Computed values

formula & symmetry & system & theory & energy in PBEsol above the mixture of its competing phases [meV per atom] \\
\hline
rhombohedral ordered Hf0.8Ti0.2C & R-3m & compare: mixture & PBEsol against the same mixture relaxed again & 28 \\